Calculated properties

Within r²SCAN+rVV10, Rb2AuTaS4 in Fddd is found to have a unit cell volume (Z = 8) of 1826 Å³.

Within DFT-PBEsol, cubic AlIrHfCa in F-43m is found to have a unit cell volume (16 atoms) of 280.2 Å³.

tetragonal MgBaRb2Sb2 in P-4m2 was studied in DFT-PBEsol, where its conventional cell volume (Z = 1) equals 244.8 Å³.

YCo6Ge6 in P6/mmm was studied in DFT (LDA), where its unit-cell volume equals 164.9 Å³ and its number of formula units Z equals 1.